First-principles data

With DD-RSH-CAM, we obtain for HfZr$_{3}$O$_{8}$ [I$\bar{4}$2m, no. 121] (+1.5% biaxial strain in the (100) plane, other dimensions held) a calculated minimum vertical band gap of 6.764 eV and a median optical transition energy of 10.89 eV.

With r²SCAN+rVV10, we obtain for Rb2ZrSeS2 [Cmcm] a hole eff. mass (c direction) of 0.59 m_e, a hole mass along the b-axis of 0.69 m_e and an effective hole mass parallel to a of 12 m_e.

With r2SCAN, we obtain for Sc$_{4}$Pt$_{5}$Al [P4/mmm, no. 123] (remark: metallic, and in good metals electrons carry most of the heat) a ratio of bulk to shear moduli (K/G) of 3.16, a longitudinal acoustic velocity of 4.43 km s⁻¹, a S-wave velocity V$_{S}$ of 2.09 km s⁻¹, a Debye sound velocity v$_{D}$ of 2.35 km s⁻¹, a T$_{Debye}$ of 272 K and a minimum lattice thermal conductivity of 0.72 W/m·K.

With r²SCAN+U, we obtain for Ni2FeO2(BO3) [Pbam] a V$_{zz}$(Fe) of 5.43 ×10²¹ V/m², an asymmetry parameter of the electric field gradient at Fe of 0.77, a V$_{zz}$(B) of 2.71 ×10²¹ V/m², an asymmetry parameter of the electric field gradient at B of 0.08, a magnitude of the B quadrupole coupling constant of 2.66 MHz and a highest NQR transition frequency for B of 1.33 MHz.